We ran r2SCAN on Rb2AgBrF8 [Immm] and found that its m*_DOS (electrons) is 41 mₑ, its effective DOS N_c (T = 300 K) is 6.5e+21 per cm³, its energy of the next conduction band above the lowest one is 2.43 eV, its m_h* is 19 mₑ, its m_dh* is 20 mₑ and its effective density of states at the valence band edge at 300 K is 2.2e+21 per cm³. We ran r2SCAN+U shifted to the HSE06 gap on Sr4FeOsO8 (strontium iron osmium oxide) [Cmmm] and found that its calculated offset of the absorption onset above the band gap is 0.49 eV, its E_onset (direct absorption, α = 10/μm) is 2.78 eV, its α_direct at λ = 589 nm is 0.00 per μm and its photovoltaic efficiency limit of a 0.5 μm film from direct optical transitions is 7.8 %. When Co2MnO5(OH) [Cm] is calculated with r2SCAN+rVV10, the net magnetization is 0.00 μB per atom. We ran r2SCAN with HSE06 band edges on a H_i center in benitoite-type KMgP3O9 and found that its (+1/-1) charge transition level above the VBM is 3.87 eV and its (+1/-1) charge transition level below the CBM is 3.15 eV. We ran HSE06 on C24H40O6 [P-1] and found that its calculated bandgap is 5.79 eV. We ran r2SCAN with HSE06 band edges on F on S's site in GeSiS4 [I-4] and found that its no-phonon line energy for electron trapping by the defect in charge state +1 is 1.84 eV, its E_rel (e⁻ capture at q = +1) is 0.87 eV, its average phonon energy for electron capture in charge state +1 is 28 meV, its configuration-coordinate crossing-point barrier for electron capture by the +1 charge state is 0.27 eV, its peak emission energy E_em for electron capture at charge +1 (if radiative) is 0.97 eV and its full width at half maximum of the emission band at 300 K for electron capture at charge +1 is 0.52 eV. When C9H16O3 [P2_1] is calculated with r2SCAN+rVV10, the calculated smallest valence-to-conduction band separation at the same k-point is 5.15 eV. We ran r2SCAN on Fe2Ni9Sb (iron nickel antimonide) [P4/mmm] and found that its Fe-site V_zz is -0.13 ×10²¹ V/m², its iron electric field gradient (EFG) asymmetry parameter is 0.00, its Sb-site V_zz is 6.60 ×10²¹ V/m², its antimony electric field gradient (EFG) asymmetry parameter is 0.00, its absolute value of the nuclear quadrupole coupling constant of antimony is 86.6 MHz and its frequency of the uppermost Sb NQR line is 26.0 MHz. We ran r2SCAN on NASICON-type Na4Zr2Ge3O12 and found that its O 2p electron count per atom (filled states) is 5.1 and its oxygen 2p band centre (filled states only, valence band top at zero) is -1.84 eV. When intermetallic Mg11Rh4In9 [Cmmm] is calculated with r2SCAN, the ω_p is 4.19 eV, the rms Fermi velocity ⟨v_F²⟩^(1/2) is 6.01 ×10⁵ m/s, the resistivity–mean free path product (ρλ) is 18.7 ×10⁻¹⁶ Ω m², the ω_p,min is 3.40 eV, the largest intraband plasma frequency is 4.84 eV and the ρλ product along the best axis is 15.2 ×10⁻¹⁶ Ω m². When Ca4Zn3CdSi4 [Imm2] is calculated with PET-MAD-S 1.6 (machine-learned potential), the bulk modulus is 56 GPa. We ran r2SCAN on Ba5Ag2Zn [I4/mcm] and found that its net magnetization is 0.02 μB per atom.